Computed values

| Compound | Symmetry | Method | Result | measured |
|---|---|---|---|---|
| Ba3Fe(BO3)3 | R-3 | r2SCAN+U | shear elastic modulus 44.9 GPa; Young's modulus 116 GPa; Poisson's ratio (μ) 0.29; calculated density 5.02 g/cc; bulk modulus 91.1 GPa; elastic anisotropy index Aᵁ 0.41 | - |
| Mn2La2SrO7 | I4mm | r2SCAN+U | shear elastic modulus 81.0 GPa; Young's modulus 207 GPa; Poisson's ratio (μ) 0.28; calculated density 6.30 g/cc; bulk modulus 155 GPa; elastic anisotropy index Aᵁ 0.01 | - |
| GaZr4N2 | Cmcm | DFT (r2SCAN) | shear elastic modulus 99.9 GPa; Young's modulus 252 GPa; Poisson's ratio (μ) 0.26; calculated density 7.01 g/cc; bulk modulus 176 GPa; elastic anisotropy index Aᵁ 0.27 | - |
| V2GaO5 | P-1 | r2SCAN+U | shear elastic modulus 91.0 GPa; Young's modulus 239 GPa; Poisson's ratio (μ) 0.31; calculated density 5.09 g/cc; bulk modulus 209 GPa; elastic anisotropy index Aᵁ 0.47 | - |
| Cs2Mg25Te26 | P-4m2 | r2SCAN+rVV10 | shear elastic modulus 13 GPa; Young's modulus 35 GPa | - |
| CuYGe2 | P21/m | DFT (r2SCAN) | shear elastic modulus 47.0 GPa; Young's modulus 121 GPa; Poisson's ratio (μ) 0.29; calculated density 6.68 g/cc; bulk modulus 92.7 GPa; elastic anisotropy index Aᵁ 0.70 | - |
| SnGeTeSe | R3m | r2SCAN+rVV10 | shear elastic modulus 11.7 GPa; Young's modulus 30.0 GPa; Poisson's ratio (μ) 0.29; calculated density 5.49 g/cc; bulk modulus 19.8 GPa; elastic anisotropy index Aᵁ 2.4 | - |
| K3NbO8 | I-42m | DFT (r2SCAN) | shear elastic modulus 18.5 GPa; Young's modulus 47.8 GPa; Poisson's ratio (μ) 0.29; calculated density 3.12 g/cc; bulk modulus 36.7 GPa; elastic anisotropy index Aᵁ 0.83 | - |
| V2Ba3Li2O7Cl4 | C2/m | DFT (r2SCAN) | shear elastic modulus 22.7 GPa; Young's modulus 59.2 GPa; Poisson's ratio (μ) 0.30; calculated density 3.87 g/cc; bulk modulus 49.8 GPa; elastic anisotropy index Aᵁ 0.67 | - |
| KAlTe2 | R3 | r2SCAN+rVV10 | shear elastic modulus 5 GPa; Young's modulus 13 GPa | - |
| Zr6ON5 | C2/m | DFT (r2SCAN) | shear elastic modulus 137 GPa; Young's modulus 347 GPa; Poisson's ratio (μ) 0.27; calculated density 7.25 g/cc; bulk modulus 248 GPa; elastic anisotropy index Aᵁ 0.52 | - |
| W2NaK3O8 | C2/c | DFT (r2SCAN) | shear elastic modulus 17.1 GPa; Young's modulus 43.2 GPa; Poisson's ratio (μ) 0.26; calculated density 4.42 g/cc; bulk modulus 29.0 GPa; elastic anisotropy index Aᵁ 0.92 | - |
| ThSe2 | Pnma | r2SCAN+rVV10 | shear elastic modulus 32.8 GPa; Young's modulus 87.4 GPa; Poisson's ratio (μ) 0.33; calculated density 8.48 g/cc; bulk modulus 87.1 GPa; elastic anisotropy index Aᵁ 0.46 | density = 8.5 g/cm³ |
| BaAl2Si2O8 | P21/c | DFT (r2SCAN) | shear elastic modulus 38.6 GPa; Young's modulus 98.4 GPa; Poisson's ratio (μ) 0.28; calculated density 3.33 g/cc; bulk modulus 71.5 GPa; elastic anisotropy index Aᵁ 0.41 | density = 3.32 g/cm³ (paracelsian); BaAl2Si2O8 (celsian, C2/c): Young's modulus = 100 GPa (ceramic, 298 K, flexural modulus, flexure), Poisson's ratio = 0.32 (298 K) |
| InCo3B | Pm-3m | DFT (r2SCAN) | shear elastic modulus 96.6 GPa; Young's modulus 246 GPa; Poisson's ratio (μ) 0.27; calculated density 8.71 g/cc; bulk modulus 182 GPa; elastic anisotropy index Aᵁ 0.58 | - |
| Sb4SiTe7 | P-3m1 | r2SCAN+rVV10 | shear elastic modulus 23.2 GPa; Young's modulus 56.7 GPa; Poisson's ratio (μ) 0.22; calculated density 6.23 g/cc; bulk modulus 31.7 GPa; elastic anisotropy index Aᵁ 1.4 | - |